DFT results

MgRuNbO6 (P42nm) was studied in r²SCAN, where its bulk over shear modulus equals 2.16, its longitudinal sound speed equals 7.62 km/s, its transverse sound speed equals 4.08 km/s, its mean sound speed equals 4.56 km/s, its Debye temperature equals 609 K and its minimum lattice thermal conductivity equals 1.8 W/(m K). Within r2SCAN + spin-orbit coupling, VCuSn4 (P4/mcc) is found to have a magnetic anisotropy constant of -0.038 MJ/m³ and a magnetic anisotropy energy of -0.030 meV per magnetic atom. Within r2SCAN+rVV10, Sb(0001) on ZrO2(101) (tetragonal zirconia structure) (remark: this method failed a lab check: a work of adhesion's change between two substrates) is found to have a work of separation of 0.320 J/m², a work of adhesion (at most twice the metal's surface energy) of 0.320 J/m² and a contact angle of 86.3 degrees. Within r²SCAN, Sr2Mg12Sn7 (P-3) is found to have a states at the Fermi level per eV per atom of its element (Sr 4d) of 0.057, a states at the Fermi level per eV per atom of its element (Sn 5s) of 0.005 and a states at the Fermi level per eV per atom of its element (Sn 5p) of 0.19.